DFT results

We ran DFT (PBEsol) on MgCd2Hg3O6 [Cm] and found that its unit cell volume (Z = 2) is 384.9 Å³ and its volume per atom is 16.04 Å³.